DFT results

| Crystal | System | Theory | Remark | Result |
|---|---|---|---|---|
| chalcopyrite copper aluminium diselenide | aluminum self-interstitial | HSE06 | - | charge-state transition level (+1/-1) referenced to the VBM 1.89 eV; charge-state transition level (+1/-1) under the CBM 0.39 eV |
| non-crystalline Ga2O3 | hydrogen-for-oxygen substitution, site-averaged | HSE06 | this method failed its lab check; a learned potential made the glass; often metastable | charge-state transition level (+1/0) referenced to the VBM 4.33 eV; charge-state transition level (+1/0) under the CBM -0.57 eV |